Calculated properties

DFT-r2SCAN gives Mn$_{2}$AsTe (space group P$\bar{6}$m2) a mass that the first step takes up as F2 of 12.2 %.